| Formula | Symmetry | Functional | V/N [Å³ per atom] |
|---|---|---|---|
| BaPb3S4 | R-3m | r2SCAN | 28.2 |
| CsGaSbBr7 | Cm | r2SCAN | 38.2 |